Crystal  Symmetry  Method  Remark  Result
Ti2SeS  Imm2  GFN1-xTB (tight binding)  -  cell volume 133.5 Å³; number of formula units Z 2
TiSi3Ru4  Im-3m  PET-OMAD-S (machine-learned potential)  -  unit cell volume (Z = 2) 202.1 Å³
W2Ta  P-3m1  r²SCAN  -  conventional cell volume (3 atoms) 49.56 Å³; volume per atom 16.52 Å³
CuInS2  P3m1  PBE  -  volume of the conventional unit cell (4 atoms) 87.89 Å³
LiIrSi2O6  R3  Hartree-Fock  -  unit cell volume (hexagonal axes, Z = 3) 256.0 Å³
Hf3Pb  Pm-3n  PBEsol  -  cell volume V 172.1 Å³; number of atoms in the cell 8
LiRaN  P213  r2SCAN+rVV10  -  volume of the conventional unit cell 217.4 Å³; number of atoms in the cell 12
Hf2ZrTiSe8  P-42m  MACE-MPA-0 (machine-learned potential)  -  unit cell volume 282.6 Å³; number of formula units Z 1
ilmenite NiTiO3  R-3  rigid-ion Morse (force field)  not the ground state  conventional cell volume (hexagonal axes, 30 atoms) 311.8 Å³; volume per atom 10.39 Å³
BiSn2Te4  R-3m  r2SCAN+rVV10  -  unit-cell volume (hexagonal axes, 21 atoms) 692.2 Å³
In3O3(PO4)  R3m  r²SCAN  -  conventional cell volume (hexagonal axes) 458.7 Å³; number of formula units Z 3
YPtP  P-6m2  PET-OMat-S (machine-learned potential)  -  conventional cell volume 57.52 Å³; number of atoms in the cell 3; volume per atom 19.17 Å³
Sc2IrSn  P4/mmm  r²SCAN  -  conventional cell volume (Z = 1) 78.72 Å³
cubic CaTiO3  Pm-3m  optB86b-vdW  -  unit cell volume (Z = 1) 57.58 Å³
InAsS4  I-4  PET-OMat-S (machine-learned potential)  -  cell volume V 336.9 Å³; number of atoms in the cell 12
MgAuB4  P6/mmm  MACE-MPA-0 (machine-learned potential)  -  cell volume (Z = 1) 58.60 Å³